Calculated properties

At the MACE-MPA-0+D3(BJ) (machine-learned potential) level, VS2IBr in P-1 (remark: doubtful: it relaxed to a cell whose proportions differ from the given one's by over 8%) shows a volume of the conventional unit cell of 239.4 Å³ and a number of formula units Z of 2.

According to PBEsol, Lu3As2Se in P-3m1 has a unit cell volume (6 atoms) of 132.0 Å³.